Calculated properties

Ba2YCu4O8 [Cmmm]; DFT-r2SCAN; shear modulus: 50.3 GPa; Young's modulus: 132 GPa; Poisson ratio: 0.31; density: 6.15 g/cm³; hydrostatic bulk modulus: 112 GPa; universal anisotropy index: 1.9 [lab value: density = 6.1 g/cm³, bulk modulus = 120 GPa (adiabatic)]
Na2BiInS4 [P2/c]; r2SCAN+rVV10; shear modulus: 31 GPa; Young's modulus: 78 GPa
BaF4 [P21/m]; DFT-r2SCAN; shear modulus: 22.9 GPa; Young's modulus: 61.4 GPa; Poisson ratio: 0.34; density: 5.04 g/cm³; hydrostatic bulk modulus: 63.1 GPa; universal anisotropy index: 3.0
Ti5AgSb3 [P63/mcm]; DFT-r2SCAN; shear modulus: 60.7 GPa; Young's modulus: 154 GPa; Poisson ratio: 0.27; density: 7.18 g/cm³; hydrostatic bulk modulus: 111 GPa
LaNiIrAl5 [Imm2]; DFT-r2SCAN; shear modulus: 60.1 GPa; Young's modulus: 151 GPa; Poisson ratio: 0.25; density: 6.12 g/cm³; hydrostatic bulk modulus: 100 GPa; universal anisotropy index: 0.27
Ir5ZnGa4 [P4/mmm]; DFT-r2SCAN; shear modulus: 95.4 GPa; Young's modulus: 253 GPa; Poisson ratio: 0.33; density: 15.8 g/cm³; hydrostatic bulk modulus: 245 GPa; universal anisotropy index: 0.01
BaSr3 [R-3m]; DFT-r2SCAN; shear modulus: 6.9 GPa; Young's modulus: 16.9 GPa; Poisson ratio: 0.23; density: 2.88 g/cm³; hydrostatic bulk modulus: 10.6 GPa; universal anisotropy index: 3.0
Nb4CuSi [P4/mcc]; DFT-r2SCAN; shear modulus: 92.9 GPa; Young's modulus: 240 GPa; Poisson ratio: 0.29; density: 7.93 g/cm³; hydrostatic bulk modulus: 193 GPa; universal anisotropy index: 0.22
Au2Zn2Sn [I4/mmm]; DFT-r2SCAN; shear modulus: 17.5 GPa; Young's modulus: 49.3 GPa; Poisson ratio: 0.41; density: 11.4 g/cm³; hydrostatic bulk modulus: 91.6 GPa; universal anisotropy index: 7.9
Ba12Ag6In [Im-3]; DFT-r2SCAN; shear modulus: 8.8 GPa; Young's modulus: 22.1 GPa; Poisson ratio: 0.25; density: 4.95 g/cm³; hydrostatic bulk modulus: 14.8 GPa; universal anisotropy index: 0.10
YIn3S6 [R3]; DFT-r2SCAN; shear modulus: 26 GPa; Young's modulus: 70 GPa
ZrPdSn [F-43m]; DFT-r2SCAN; shear modulus: 62 GPa; Young's modulus: 160 GPa